crystal & symmetry & system & functional & remark & result \\
\hline
tetragonal Ag$_{2}$BaF$_{2}$S$_{2}$Sr & P4mm & - & DFT (r2SCAN) & - & lattice vibrational free energy at 50 K 28 meV/atom; lattice vibrational free energy at 100 K 23 meV/atom; lattice vibrational free energy at 200 K 0.0 meV/atom; lattice vibrational free energy at 298 K -33 meV/atom; lattice vibrational free energy at 600 K -179 meV/atom; lattice vibrational free energy at 1000 K -432 meV/atom \\
Sc6MoO12 & R-3 & at 300 K & DFT (r2SCAN) & - & size of cubic forces relative to harmonic forces in per cent for classical thermal motion 15; percent of heat-carrying phonon scattering due to four-phonon processes 10; percentage contribution of tunneling to thermal conductivity 18 \\
(100) triclinic Cl$_{3}$Rb surface & P$\bar{1}$ & film 5.5 angstroms in thickness & DFT (r2SCAN) & - & computed E$_{g}$ 2.86 eV \\
cubic dysprosium(III) oxide & - & O self-interstitial (O$_{i}$) & r2SCAN with HSE06 band edges & 4f levels left out & E(+/0) - E$_{VBM}$ 0.73 eV; donor ionization energy (+/0) 4.76 eV; E(0/2-) - E$_{VBM}$ 1.85 eV; E$_{CBM}$ - E(0/2-) 3.64 eV \\